Simulation summary

orthorhombic GeSi$_4$C (space group Imm2) (cell parameters taken from SnSi$_4$C) was studied in GGA-PBEsol, where its lowest optical phonon at the zone centre (negative if imaginary) equals 118.9 cm⁻¹.
Within r²SCAN, monoclinic Li$_2$WO$_3$(TeO$_3$) (space group P2$_1$/c) (temp. 300 K) is found to have a lattice thermal conductivity of 2.1 W/(m K), an isotopically pure lattice thermal conductivity of 2.1 W/(m K), a lattice thermal conductivity in 100 nm grains of 1.7 W/(m K), a lattice thermal diffusivity of 0.83 mm²/s, an isochoric heat capacity of 2.54 MJ/(m³ K) and a heat capacity weighted anharmonic linewidth percent of frequency of 4.5.
Within r2SCAN+rVV10, trigonal Sr$_2$TeI$_2$ (space group P$\bar{3}$m1) (temp. 300 K) is found to have a lattice thermal conductivity (a) of 2.6 W/(m K), a lattice thermal conductivity (b) of 2.6 W/(m K) and a lattice thermal conductivity (c) of 0.65 W/(m K).
Experimentally, Mn2VAl (Fm-3m) has a = 5.875 Å (L21). L21 Mn$_2$VAl was studied in PBE0, where its lattice constant a equals 6.228 Å.
orthorhombic lead(IV) sulfide (space group Pnnm) (cell parameters taken from PbSe$_2$) was studied in HSE, where its computed band gap equals 1.57 eV.
amorphous Si56Al44 oxynitride with 11% N was studied in r²SCAN (remark: a learned potential made the glass), where its formation energy equals -2.753 eV/atom.
Within r²SCAN, Ca3CuRhO6 (space group C2/c) (at 600 K) is found to have a lattice thermal conductivity of 2.2 W/(m K), an isotopically pure lattice thermal conductivity of 2.2 W/(m K), a lattice thermal conductivity in 100 nm grains of 2.0 W/(m K), a lattice thermal diffusivity of 0.67 mm²/s, an isochoric heat capacity of 3.24 MJ/(m³ K) and a heat capacity weighted anharmonic linewidth percent of frequency of 5.0.
Within r²SCAN, a neutral Pt-site vacancy in tetragonal LaRh$_2$PtB (space group P4/mmm) (cell size N$_{atoms}$ = 30) is found to have a mean outward shift of the defect site's first shell of neighbours of -0.172 Å and a largest shift of a host atom of 0.190 Å.